CaIrSi$_{3}$ [I4mm, no. 107] by PET-OMAD, quasi-harmonic to first order, at constant pressure (on a structure that the potential relaxed and DFT didn't) → C$_{p}$ at 300 K (MLIP) 115.5 J/(mol K)